First-principles data

[r2SCAN+rVV10] LaY3Rh3PtSbTe3 (space group R3m, no. 160): enthalpy of formation = -1.26 eV atom⁻¹
[DFT-r2SCAN] ScMgAuZn intermetallic (space group F-43m, no. 216): enthalpy of formation = -0.57 eV atom⁻¹
[SCAN+rVV10] CsRbAuSb (space group P21/m): enthalpy of formation = -0.64 eV atom⁻¹
[HSEsol] Cd31TeSe24S8 (space group Cm, no. 8): enthalpy of formation = -0.68 eV atom⁻¹